First-principles data

According to r2SCAN+U, CuMg$_6$CoO$_8$ (P4/mmm) has a net magnetic moment of 1.00 μB/formula unit.
At the r²SCAN level, Ta$_4$SiSb$_2$ (I4/mcm) shows a net magnetic moment of 0.00 μB/formula unit.
At the vdW-DF-cx level, Pd2MnSn (Fm-3m) shows a net magnetic moment of 4.13 μB/formula unit.
At the r²SCAN level, Ge$_5$Si$_{11}$ (P1) shows a net magnetic moment of 0.00 μB/formula unit.
According to r²SCAN, MnInSi (P2$_1$) (remark: the magnetic order is undecided) has a net magnetic moment of 2.1 μB/formula unit.
At the r²SCAN level, LaHfRh (P4/nmm) shows a net magnetic moment of 0.00 μB/formula unit.
According to r²SCAN, Mn$_3$Au (P6$_3$/mmc) has a net magnetic moment of 3.82 μB/formula unit.
According to AM05, CoNi$_2$Cu$_2$ (P$\bar{3}$m1) has a net magnetic moment of 2.61 μB/formula unit.
At the r²SCAN level, AgCoSnO$_4$ (Imma) shows a net magnetic moment of 0.00 μB/formula unit.
At the r²SCAN level, Sr$_2$YCu$_4$O$_8$ (Cmmm) shows a net magnetic moment of 0.00 μB/formula unit.
At the MS1 level, CaTi2Cu3 (P4/mmm) (remark: another spin order may be lower) shows a net magnetic moment of 1.80 μB/formula unit.
According to r²SCAN, K$_6$Mn$_2$O$_7$ (P2$_1$/c) has a net magnetic moment of 0.00 μB/formula unit.
According to r2SCAN+rVV10, Tb3P2S (Immm) (remark: 4f moments left out) has a net magnetic moment of 0.00 μB/formula unit.
At the HSE06+D3(BJ) level, HfV$_2$SSe$_5$ (P3m1) (remark: another spin order may be lower) shows a net magnetic moment of 2.00 μB/formula unit.
At the r2SCAN+rVV10 level, Tl$_4$CeY$_3$S$_8$ (R$\bar{3}$m) shows a net magnetic moment of 1.00 μB/formula unit.
At the r²SCAN level, Zr$_2$Ni$_{12}$P$_7$ (P$\bar{6}$) shows a net magnetic moment of 0.00 μB/formula unit.